| Formula | Space group | Theory | Result |
|---|---|---|---|
| IrPdCuAl | F-43m | SOGGA11 | conventional cell volume (16 atoms) 220.5 Å³; volume per atom 13.78 Å³ |
| NbZr₂O₆ | I4/mmm | PET-OMat-S (machine-learned potential) | conventional cell volume (Z = 2) 198.4 Å³ |
| Mg₄La₄BiSb₃O₂ | Amm2 | optPBE-vdW | conventional cell volume 674.2 Å³; number of formula units Z 2 |
| YAgGa₅ | P4/mmm | r2SCAN | conventional cell volume 135.5 Å³; number of formula units Z 1 |
| β-ZnP₂ | - | LAK | conventional cell volume (24 atoms) 489.1 Å³ |
| Pd₅Zn₂ | C2/c | r2SCAN | conventional cell volume (Z = 4) 405.2 Å³ |
| Ta₃NbRu₂ | Pm | r2SCAN | conventional cell volume 98.94 Å³; number of atoms in the cell 6 |
| CaCdBe(SO₄)F₄ | Amm2 | r2SCAN | conventional cell volume 289.9 Å³; number of atoms in the cell 24 |
| HfSi₃O₈ | Cmmm | PET-OMat-S (machine-learned potential) | conventional cell volume 220.4 Å³; number of atoms in the cell 24 |
| rhombohedral Sb | R-3m | PBEsol | conventional cell volume (hexagonal axes) 180.0 Å³; number of atoms in the cell 6 |
| K2PtCl6-type K₂RuBr₆ | - | r2SCAN | conventional cell volume 1101 Å³; number of atoms in the cell 36 |
| Hf₃Pt₃Ge₂C | I-4m2 | mBEEF | conventional cell volume (Z = 2) 319.6 Å³ |
| Rb₄MnSeCl₄ | P3m1 | r2SCAN+rVV10 | conventional cell volume (20 atoms) 645.2 Å³ |
| Mg₂Er | Fd-3m | PBEsol | conventional cell volume 625.0 Å³; number of formula units Z 8 |
| ZrHfGe₂ | Pmmn | PBE | conventional cell volume 153.4 Å³; number of formula units Z 2 |
| CaLaCuTeS2 | Cmcm | r2SCAN+rVV10 | conventional cell volume 626.6 Å³; number of formula units Z 4 |
| 2H-Ag | - | optB88-vdW | conventional cell volume 35.73 Å³; number of atoms in the cell 2; volume per atom 17.86 Å³ |
| Ba₂InSbP | P2₁/m | r2SCAN+rVV10 | conventional cell volume (10 atoms) 363.2 Å³; volume per atom 36.32 Å³ |
| Ti₂MoSn | Fm-3m | r2SCAN | conventional cell volume 272.2 Å³; number of formula units Z 4; volume per atom 17.01 Å³ |
| Mg₃PbS | Pm-3m | r2SCAN+rVV10 | conventional cell volume 112.2 Å³; number of formula units Z 1; volume per atom 22.43 Å³ |
| Hg₂Sn₂AsSb₃ | Amm2 | r2SCAN | conventional cell volume 1073 Å³; number of formula units Z 4 |
| AgCl | P6₃mc | PBEsol | conventional cell volume (Z = 2) 101.9 Å³ |
| rock-salt ZrN | - | AM05 | conventional cell volume 94.19 Å³; number of atoms in the cell 8; volume per atom 11.77 Å³ |
| BaCaHfZrO6 | Pmmm | PBE | conventional cell volume 144.9 Å³; number of formula units Z 1 |
| Y₆Bi₃As₂Te | C2/m | r2SCAN+rVV10 | conventional cell volume 682.1 Å³; number of atoms in the cell 24 |
| face-centered cubic Ti | - | PBEsol | conventional cell volume (4 atoms) 66.77 Å³ |
| L12 Ni3Sn | Pm-3m | HSE12 | conventional cell volume (4 atoms) 49.60 Å³ |
| InGa2Al2As5 | R3m | PET-OMat-S (machine-learned potential) | conventional cell volume (hexagonal axes) 744.9 Å³; number of atoms in the cell 30 |
| Cu₃LaAs₂ | P-3m1 | PBEsol | conventional cell volume (Z = 1) 101.1 Å³ |
| CsErZnSe₃ | Cmcm | B3LYP | conventional cell volume (24 atoms) 771.8 Å³ |
| La3Fe7B2 | R-3m | r2SCAN | conventional cell volume (hexagonal axes) 554.4 Å³; number of atoms in the cell 36 |
| MgZn₂SSeTe | P1 | PBEsol | conventional cell volume (12 atoms) 290.5 Å³; volume per atom 24.21 Å³ |